Simulation summary

[r²SCAN+rVV10 with HSE06 band edges] HgZn2Te3 [Cc], Li at the Zn position (LiZn), site 4a at 0.0 0.25 0.5, in the growth that favours it most: formation energy (charge 0, Fermi level at VBM) = 0.72 eV, formation energy (charge -1, Fermi level at VBM) = 0.75 eV
[r²SCAN with HSE06 band edges] Ni2Sc2O7 [Fd-3m], Sc on Ni's site, in equilibrium with the phases into which the crystal would decompose (remark: further charges may be stable): formation energy (charge 0, Fermi level at VBM) = 3.27 eV, formation energy (charge -1, Fermi level at VBM) = 3.55 eV
[r²SCAN with HSE06 band edges] NaLaGa4S8 [Fddd], Ga-on-La antisite defect (GaLa), site 8b at 0.12 0.12 0.62, in the growth that favours it most (remark: further charges may be stable): formation energy (charge +4, Fermi level at VBM) = 0.09 eV, formation energy (charge +2, Fermi level at VBM) = 0.59 eV, formation energy (charge 0, Fermi level at VBM) = 2.40 eV, formation energy (charge -1, Fermi level at VBM) = 4.16 eV, formation energy (charge -2, Fermi level at VBM) = 5.97 eV
[r²SCAN with HSE06 band edges] K2Ge(IO3)6 [R-3], As at the Ge position (AsGe), in equilibrium with the phases into which the crystal would decompose: formation energy (charge +1, Fermi level at VBM) = -1.37 eV, formation energy (charge 0, Fermi level at VBM) = 1.98 eV, formation energy (charge -1, Fermi level at VBM) = 4.60 eV
[r²SCAN with HSE06 band edges] beta-Al2TiO5 [Cmcm], F at the O position (FO), site 8f at 0 0.04 0.62, in the growth that favours it most: formation energy (charge +1, Fermi level at VBM) = -3.28 eV, formation energy (charge 0, Fermi level at VBM) = 0.54 eV
[r²SCAN with HSE06 band edges] TiSnO4 [I41md], Al at the Sn position (AlSn), in the growth that favours it most: formation energy (charge +1, Fermi level at VBM) = 1.55 eV
[r²SCAN with HSE06 band edges] Ca3Cu2Zn2As4 [P-3m1], Zn-on-Cu antisite defect (ZnCu), in the growth that favours it most: formation energy (charge +1, Fermi level at VBM) = 0.50 eV, formation energy (charge 0, Fermi level at VBM) = 1.14 eV
[r²SCAN with HSE06 band edges] La2MgNiO6 [R-3], Ni on Mg's site, in the growth that favours it most: formation energy (charge 0, Fermi level at VBM) = 0.09 eV
[r²SCAN+rVV10 with HSE06 band edges] BaTb2S4 [Pnma], F on S's site, site 4c at 0.48 0.25 0.28, in the growth that favours it most: formation energy (charge +1, Fermi level at VBM) = -1.56 eV, formation energy (charge 0, Fermi level at VBM) = 0.98 eV
[r²SCAN+rVV10 with HSE06 band edges] Ba2SiSe4 [P21/m], K on Ba's site, site 2e at 0.3 0.25 0.58, in the growth that favours it most (remark: further charges may be stable): formation energy (charge 0, Fermi level at VBM) = 0.35 eV, formation energy (charge -1, Fermi level at VBM) = 1.02 eV
[r²SCAN with HSE06 band edges] InAl3N4 [Cm], H in an interstitial position (H_{i}), in the growth that favours it most: formation energy (charge +1, Fermi level at VBM) = -0.30 eV, formation energy (charge -1, Fermi level at VBM) = 4.97 eV
[r²SCAN with HSE06 band edges] Mg4CdS5 [I-4m2], Li at the Cd position (LiCd), in the growth that favours it most: formation energy (charge +1, Fermi level at VBM) = 0.81 eV, formation energy (charge 0, Fermi level at VBM) = 1.11 eV, formation energy (charge -1, Fermi level at VBM) = 2.14 eV
[r²SCAN+rVV10 with HSE06 band edges] HfS2 [R-3m], F on S's site, site 6c at 0 0 0.21, in the growth that favours it most: formation energy (charge +1, Fermi level at VBM) = -0.71 eV, formation energy (charge 0, Fermi level at VBM) = 1.09 eV
[r²SCAN with HSE06 band edges] γ-BiB3O6 [P21/c], Be on B's site, site 4e at 0.32 0.66 0.79, in the growth that favours it most (remark: further charges may be stable): formation energy (charge +1, Fermi level at VBM) = 1.88 eV, formation energy (charge 0, Fermi level at VBM) = 1.57 eV, formation energy (charge -1, Fermi level at VBM) = 2.66 eV
[r²SCAN+rVV10 with HSE06 band edges] Sr3In2P4 [Pnnm], In vacancy, in the growth that favours it most: formation energy (charge +3, Fermi level at VBM) = 1.59 eV, formation energy (charge +2, Fermi level at VBM) = 1.45 eV, formation energy (charge +1, Fermi level at VBM) = 1.57 eV, formation energy (charge -1, Fermi level at VBM) = 3.38 eV, formation energy (charge -2, Fermi level at VBM) = 4.24 eV, formation energy (charge -3, Fermi level at VBM) = 5.13 eV
[r²SCAN with HSE06 band edges] Ge(TeO3)2 [P21/c], Te-site vacancy (VTe), in the growth that favours it most: formation energy (charge +1, Fermi level at VBM) = 3.12 eV, formation energy (charge 0, Fermi level at VBM) = 5.21 eV, formation energy (charge -1, Fermi level at VBM) = 7.54 eV, formation energy (charge -3, Fermi level at VBM) = 13.91 eV, formation energy (charge -4, Fermi level at VBM) = 17.41 eV